* TiSnTe4 (P2/m): r²SCAN+rVV10 calculated band gap with spin-orbit coupling 0.00 eV
* Zr5Te4(110)/ZnSiN2(100) junction: r²SCAN+rVV10 (remark: this method failed a lab check: work of separation) work of separation 1.22 J/m²
* BaAg2SnSe2S2 (C2): r²SCAN + SOC (remark: The undoped crystal's own electrons and holes change the coefficient by 10 μV/K or more up to 10¹⁸ per cm³ at 900 K, and the second set's often at heavier doping and lower temperature too. Those values hang on the gap, and on giving electrons and holes the same relaxation time. r2SCAN usually makes a gap too narrow. HSE06 gives these bands a gap of 1.10 eV) undoped conductivity over relaxation time (300 K) 9.7e-06 ×10¹⁸ per Ω m s, undoped conductivity over relaxation time (600 K) 0.0082 ×10¹⁸ per Ω m s, undoped conductivity over relaxation time (900 K) 0.098 ×10¹⁸ per Ω m s
* ordered Mg0.75Cd0.25Te (P-4m2), Te vacancy, 2g (0, 0.5, 0.63): DD-RSH-CAM transition level above valence band (+2/0) 1.67 eV, transition level below conduction band (+2/0) 1.73 eV, transition level above valence band (0/-1) 2.98 eV, transition level below conduction band (0/-1) 0.41 eV, transition level above valence band (-1/-2) 3.12 eV, transition level below conduction band (-1/-2) 0.28 eV
* La5Ga (Cmmm): PET-OMat-S (machine-learned potential) energy of formation -0.14 eV/atom
* SrMgCo2F8 (P2/m): r²SCAN+U distance to the next valence band of its spin 0.00 eV
* Cs2US2Br4 (C2/m): r²SCAN+rVV10 energy above hull 113 meV/atom, cohesive energy 3.79 eV/atom, density 4.81 g/cm³, formation energy with spin-orbit coupling -1.626 eV/atom
* CsDyS2 (P6_3/mmc): r²SCAN+rVV10 rms displacement along one axis at 298 K (Cs) 0.119 Å, rms displacement along one axis at 298 K (Dy) 0.086 Å, rms displacement along one axis at 298 K (S) 0.092 Å
* HgTe (P63/mmc): AM05 (remark: doubtful: it relaxed to a cell whose proportions differ from the given one's by over 8%) calculated band gap 0.00 eV; vs experimental value: HgTe (phase not stated): band gap = 0.0 eV (zero-gap material)
* LaWO4Cl (Pnma): HSE electronic permittivity 3.85, refractive index 1.96, birefringence 0.037, reflectance below the gap 0.106, electronic polarisability 13.0 Å³ per formula unit
* TiSnTaTe6 (P3m1): rVV10 volume 29.9 Å³/atom
* Na2BaMgI6 (P2_1): HSE calculated band gap 4.06 eV
* CsGd2Ag3Se5 (Cmcm), at a temperature of 300 K: r²SCAN+rVV10 median free path (heat carriers) 31 nm, median speed (heat carriers) 1.6 km/s, median lifetime (heat carriers) 14 ps
* Sr2CrO3Br (P4/nmm): r²SCAN+U+rVV10 rms displacement along one axis at 298 K (Sr) 0.080 Å, rms displacement along one axis at 298 K (Cr) 0.064 Å, rms displacement along one axis at 298 K (O) 0.088 Å, rms displacement along one axis at 298 K (Br) 0.098 Å
* Nb7Co6 (R-3m): r²SCAN mean phonon frequency (Nb) 163 cm-1, mean phonon frequency (Co) 202 cm-1
* BaN2 (barium pernitride) (I4/mmm): r²SCAN net moment 0.00 μB/atom